formula  symmetry  theory  theoretical band gap Eg [eV]
YAl3N4  P-43m  HSE  3.64
MgMn₃Se₂Te₂  P3m1  HSE  1.64
C₂NiPu  Amm2  r²SCAN  0.00
Cl₆CuK₂Tl  I4/m  r2SCAN+rVV10  0.00
HRbS  P2₁/m  LDA  2.95
Y2Pt3InAl4  P-4m2  r²SCAN  0.00
CuGa₂Sc₈  C2/m  r²SCAN  0.00
HgI₆NpSn  P312  HSE  0.28